First-principles data

At the BLYP level, ordered Si0.5Sn0.25Ge0.25 [C2/m] shows a mean Fermi velocity of 8.336 10⁵ m/s.

At the r²SCAN+rVV10 level, hexagonal Ta2GaC (0001) on hexagonal Ru (0001) shows a work of separation of 6.09 J/m², a shortest distance across of 2.53 Å and a contact potential of -0.0749 eV.

At the r²SCAN+rVV10 level, C2/m SrBi2O4(100) on P42/nmc HfO2(001), fit 2 shows a work of separation of 0.663 J/m², a shortest distance across of 2.04 Å and an interface dipole of -2.44 eV.

In experiments on Cu2O (cuprite, Pn-3m), the band gap is 2.0 eV. According to HSE, Cu2O [Fd-3m] has a computed band gap of 2.65 eV.